First-principles data

Task: estimate the DFT-PBEsol result for Si3CO8 in P1.
Answer: volume of the conventional unit cell (Z = 1) 168.8 Å³